Computed values

According to r²SCAN, the 193Ir Mössbauer spectrum of RhIr₃Ga₄ intermetallic (No. 123) has an average isomer shift relative to Ir metal of -1.24 mm/s. According to r²SCAN, ruthenium aluminum silicide (Ru₄Al₃Si) (No. 166) has a calculated energy band gap of 0.00 eV. At the r²SCAN level, yttrium palladium silicide (Y₆Pd₂Si) (No. 189) shows a plasma frequency of 1.32 eV, an rms electron group velocity at E_F of 1.91 ×10⁵ m/s, a bulk resistivity × electron mean free path of 58.5 ×10⁻¹⁶ Ω m², a smallest intraband plasma frequency of 1.28 eV, a highest plasma frequency ω_p in any direction of 1.41 eV and a ρλ product along the best axis of 46.3 ×10⁻¹⁶ Ω m². At the HSE level, HfTa₃Nb₄ intermetallic (No. 123) shows a volume of 18.5 Å³/atom. According to r2SCAN+rVV10, BSe (No. 160) has a formation energy from the elements of -0.21 eV per atom. According to r²SCAN, magnesium titanium rhenium nitride (Mg₄Ti₁₅ReN₂₀) (No. 83) has a formation energy from the elements of -1.69 eV per atom. According to r²SCAN, ScZr2Rh5 (Pbam) has a ρλ along the worst axis of 28.5 ×10⁻¹⁶ Ω m². At the r2SCAN+rVV10 level, P63/mmc WS2(0001) on P63mc ZnO(0001)B, fit 2 shows a separation work of 0.657 J m-2 and a closest atomic contact across the interface of 2.28 Å. At the r²SCAN level, La₂Y₃Ni₂ intermetallic (No. 12) shows a d(log moment)/d(log volume) of 2.39 and a bulk modulus of 40.0 GPa. According to LDA, Li₂HgCl₃I (No. 1) has a CBM effective mass of 0.44 mₑ. According to r²SCAN, the (101̄0) facet of NiAs-type TiAs (No. 194) (outermost layer As, subsurface 2 Ti) has a vacuum work function of 4.69 eV. According to r2SCAN+rVV10, C₁₅H₁₃N₃ (No. 2) has an elastic stiffness C45 of 1.6 GPa, an elastic stiffness C46 of 1.6 GPa and an elastic stiffness C56 of 0.2 GPa.